SrZnAsBr [R-3m] was studied in r2SCAN+rVV10, where its conduction-band effective mass equals 0.15 mₑ.